tetragonal Ba₂MgS₂Br₂ (space group I4/mmm, #139), biaxially strained by -1% in the (100) plane
functional: HSE06+BSE
E_b (lowest direct exciton): 0.493 eV
index of refraction at 589 nm (excitons included): 2.186

rhombohedral SiO₂ (space group R32, #155)
functional: HSE06+BSE
E_b (lowest direct exciton): 1.427 eV
index of refraction at 589 nm (excitons included): 1.508
measured: SiO2 (amorphous): refractive index = 1.458 (fibre core); SiO2 (α-quartz, P3121): exciton binding energy = 0.6 eV (single crystal, approximate, absorption edge minus first exciton peak)

tetragonal CaMgSF₂ (space group P4mm, #99)
functional: HSE06+BSE
E_b (lowest direct exciton): 0.475 eV
first bright exciton energy E_X: 4.291 eV
index of refraction at 589 nm (excitons included): 1.981

ordered Hf₀.₅Zr₀.₅O₂ (space group Cmmm, #65), under 6 GPa
functional: HSE06+BSE
E_b (lowest direct exciton): 0.431 eV
index of refraction at 589 nm (excitons included): 2.209